r²SCAN predicts that the magnesium zirconium nitride Mg₂Zr₇N₉ in P-3m1, no. 164 has a resistivity at 300 K of a square wire 8 nm wide in r2SCAN of 39.2 μΩ cm.